Simulation summary

compound, symmetry, functional, result
LaY3Al8, P-4m2, PET-OMAD-S (machine-learned potential), unit-cell volume (Z = 1) 242.9 Å³; volume per atom 20.24 Å³
ordered RaZr0.125Ti0.875O3, I4mm, r2SCAN meta-GGA, cell volume (80 atoms) 1120 Å³; volume per atom 14.00 Å³
LaPdCuGa, R3m, r2SCAN meta-GGA, unit cell volume (hexagonal axes) 243.1 Å³; number of atoms in the cell 12; volume per atom 20.26 Å³
CaRuO4, I41/amd, r2SCAN meta-GGA, unit-cell volume 355.2 Å³; number of formula units Z 4; volume per atom 14.80 Å³
Ba5GeBi2, Pnma, r2SCAN+rVV10, unit cell volume 1338 Å³; number of atoms in the cell 32; volume per atom 41.81 Å³
Cu2Ag2SO, Cmm2, DFT (PBE), unit cell volume (12 atoms) 229.4 Å³
Na3TbHfO5, P2/c, r2SCAN meta-GGA, cell volume V 1028 Å³; number of atoms in the cell 80
NbMnAl, P63/mmc, MACE-MPA-0 (machine-learned potential), unit cell volume (6 atoms) 91.36 Å³; volume per atom 15.23 Å³
Y2Mn2N3Cl3, P-6m2, DFT (PBE), unit-cell volume 181.1 Å³; number of atoms in the cell 10
CaLu2O4, Cmcm, r2SCAN meta-GGA, volume of the conventional unit cell (28 atoms) 373.0 Å³; volume per atom 13.32 Å³
Ba3Bi2, P-3m1, DFT (PBEsol), volume of the unit cell (5 atoms) 223.4 Å³
Hf8Fe3Ni, P422, optB88-vdW, volume of the unit cell 215.6 Å³; number of formula units Z 1
MgLu2O4, Cmce, r2SCAN meta-GGA, unit-cell volume 330.3 Å³; number of formula units Z 4
Al2GaAsP2, I-4m2, SOGGA, volume of the unit cell (12 atoms) 251.5 Å³; volume per atom 20.96 Å³
Ba2AsTaO6, Fm-3m, r2SCAN meta-GGA, volume of the unit cell (Z = 4) 570.9 Å³; volume per atom 14.27 Å³
skutterudite PrFe4Sb12, -, DFT (PBE), volume of the conventional unit cell 774.9 Å³; number of atoms in the cell 34; volume per atom 22.79 Å³
K2Mg2Si2O7, P-31m, r2SCAN meta-GGA, unit-cell volume 146.8 Å³; number of formula units Z 1; volume per atom 11.29 Å³
KFeSe2, C2/c, r2SCAN meta-GGA, conventional cell volume (Z = 16) 1796 Å³
Ti2TaRh3, P2/m, r2SCAN meta-GGA, volume of the conventional unit cell (Z = 1) 90.18 Å³
SrTa2S4O2, C2, r2SCAN meta-GGA, unit cell volume (Z = 2) 371.1 Å³; volume per atom 20.62 Å³
LiGaS2, R3m, DFT (PBE), unit cell volume (hexagonal axes) 219.2 Å³; number of atoms in the cell 12
ZrTiTa10, C2/m, SevenNet-l3i5 (machine-learned potential), unit cell volume (24 atoms) 445.1 Å³; volume per atom 18.54 Å³
NaAu2, P6/mmm, PBE+D3, unit cell volume (3 atoms) 55.76 Å³
BaNi2Ge2, I4/mmm, DFT (PBE), conventional cell volume (10 atoms) 207.6 Å³